{"formula": "Ru₂RhCo₄Ni", "sg": "P4/mmm", "xc": "PBEsol", "density of states within about 0.2 eV of the Fermi level [states/eV per atom]": 1.522, "spin polarisation near the Fermi level [%]": -12.24, "largest spin moment on one atom [μB]": 0.716, "orbital moment of the most magnetic element [μB]": 0.033, "shear modulus (Hill average) [GPa]": 146.7, "Young's modulus (Hill average) [GPa]": 369.5}
{"formula": "molybdenum dibromide dioxide", "sg": "Pmm2", "xc": "r2SCAN + spin-orbit coupling", "valence spin splitting [meV]": 0.00, "conduction spin splitting [meV]": 41}
{"formula": "(001) C₁₂H₁₀O₂PbS₂ surface", "sg": "P2₁/c", "case": "terminated by H over H (out of HO), half a layer of H₂C₄, O (out of HO), C and C", "xc": "r2SCAN+rVV10", "filled surface states above valence top [eV]": 0.15, "tensile surface stress averaged over directions [N/m]": 0.1}
{"formula": "In2AlAs3", "sg": "Cm", "xc": "PBEsol", "density [g/cm³]": 6.120, "mean distance to the nearest neighbour [Å]": 2.621, "lattice constant a [Å]": 5.562, "lattice constant b [Å]": 5.557, "lattice constant c [Å]": 8.451, "β of the conventional cell [°]": 90.07}
{"formula": "AgMnF₄", "sg": "I4₁md", "xc": "r2SCAN+U", "field gradient Vzz (Ag) [×10²¹ V/m²]": 7.73, "field gradient's asymmetry (Ag)": 0.10, "field gradient Vzz (Mn) [×10²¹ V/m²]": -0.74, "field gradient's asymmetry (Mn)": 0.84, "quadrupole coupling size (Mn) [MHz]": 5.90, "highest NQR line (Mn) [MHz]": 1.60}
{"formula": "silver indium sulfide", "sg": "Pna2₁", "xc": "r2SCAN", "highest phonon frequency [cm-1]": 344, "highest longitudinal phonon frequency at gamma [cm-1]": 344, "mean phonon frequency [cm-1]": 171, "Debye temperature of the mean phonon frequency [K]": 328, "widest phonon gap [cm-1]": 64, "zero point energy [meV/atom]": 31.8, "measured": "AgInS2 (chalcopyrite, I-42d): Debye temperature 201 K"}
{"formula": "PbSn3Se4", "sg": "Cmmm", "xc": "HSE06", "volume [Å³ per atom]": 27.8}
{"formula": "Sc₂NbB₆", "sg": "P6/mmm", "case": "C on the B site (CB), 5.56% C doping", "xc": "PBEsol", "density of states within about 0.4 eV of the Fermi level [states/eV per atom]": 0.148}
{"formula": "MnWN₂", "sg": "Pbcm", "xc": "r2SCAN", "formation energy [eV per atom]": -0.63}
{"formula": "TaPt₃", "sg": "Pm3̄m", "case": "under biaxial strain of +2% in the (110) plane, other dimensions fixed", "xc": "PBEsol", "density of states within about 0.2 eV of the Fermi level [states/eV per atom]": 1.302, "mean Fermi velocity [10⁵ m/s]": 2.441, "energy relative to the unstrained cell [meV/atom]": 22.32, "mean in-plane stress, positive in tension [GPa]": 11.28}
{"formula": "W₀.₆₁₉Mo₀.₃₈₁S₂", "sg": "P6₃/mmc", "case": "disordered solid solution", "xc": "HSE06", "theoretical band gap with spin-orbit coupling [eV]": 1.51, "least direct gap at the points calculated [eV]": 2.25, "theoretical gap bowing [eV]": 0.03}
{"formula": "natrochalcite-type NaNi₂Mo₂O₁₀H₃", "xc": "r2SCAN+U", "nearest neighbours (O–H) [Å]": 0.98, "nearest neighbours (Mo–O) [Å]": 1.73, "nearest neighbours (Ni–O) [Å]": 2.06, "nearest neighbours (Na–O) [Å]": 2.41}